First-principles data

CrTi2F9 in C2 | GW (G0W0 from r²SCAN) | absolute energy difference between the majority- and minority-spin VBMs: 2.86 eV | CBM splitting between the two spin channels: 0.61 eV | VBM quasiparticle weight Z: 0.56 | quasiparticle weight at the conduction band minimum: 0.61